According to DFT-r2SCAN, NiTe₂Zr₆ (P6̄2m, no. 189) has a computed energy gap of 0.00 eV. According to HSE06+D3(BJ), 2H-CSi has a computed energy gap of 3.18 eV. In the lab, it shows a band gap of 3.33 eV (2H, indirect).